Calculated properties

Task: estimate the PBEsol result for KNaZnS₂ [No. 15].
Answer: εs 11.4